DFT results

[r2SCAN with HSE06 band edges] Cu2MgSiS4 in Pmn21, Co on Mg's site: transition level ε(0/-) measured from the VBM = 1.91 eV, transition level ε(0/-) measured down from the CBM = 1.15 eV
[DD-RSH-CAM] Ga₂Na₈O₇ in P2₁/c, #14, O-site vacancy, Wyck. 4e, frac. coords [0.04, 0.65, 0.61] (remark: further charges may be stable): transition level ε(2+/+) measured from the VBM = 3.73 eV, transition level ε(2+/+) measured down from the CBM = 2.58 eV, transition level ε(+/0) measured from the VBM = 4.34 eV, transition level ε(+/0) measured down from the CBM = 1.97 eV
[HSE06] Mg2TeSe in Cm, interstitial Te: transition level ε(2+/0) measured from the VBM = 0.79 eV, transition level ε(2+/0) measured down from the CBM = 2.23 eV
[DD-RSH-CAM] Bi2O2(SeO4) in Ccce, F on O's site, site 8h at 0.25 0 0.01: transition level ε(+/-) measured from the VBM = 3.17 eV, transition level ε(+/-) measured down from the CBM = 1.16 eV